compound; symmetry; method; V/N [A^3/atom]
MgZrCu4; F-43m; r²SCAN; 14.3
monoclinic Sc2In2SeS5; Cm; PET-OMat-S+D3(BJ) (machine-learned potential); 23.4